Calculated properties

crystal; space group; method; total magnetic moment [μB/formula unit]
Y17Bi6InO36; P1, no. 1; HSEsol; 0.00